DFT results

* AlGa₄As₅ in I-4: DFT-r2SCAN unit cell volume 455.6 Å³, number of formula units Z 2
* Fe₅AgSe₂ in P4mm: r²SCAN+rVV10 volume of the unit cell (48 atoms) 832.8 Å³